Formula; Symmetry; Case; Functional; Average surface formation energy [J/m2]; Mean surface stress (fxx + fyy)/2 (tension positive) [N/m]
CaCu2Si2; I4/mmm; (101) surface, ending in Cu over Si and, on the other side, ending in Ca over Cu; r²SCAN; 1.37; 0.3